Crystal & Symmetry & Case & Method & Average electron effective mass [m_0] \\
\hline
InCl3 & - & sheet & GGA-PBEsol & 0.76 \\
SrRh$_{2}$P$_{4}$O$_{14}$ & P-1, triclinic & - & r²SCAN & 1.50 \\
LuO$_{2}$H$_{2}$Br & P2$_{1}$/m, monoclinic & - & r2SCAN+rVV10 & 1.10 \\
Co$_{4}$La$_{2}$Sr$_{2}$Ba$_{4}$O$_{15}$ & Cc, monoclinic & - & r2SCAN+U & 45.00 \\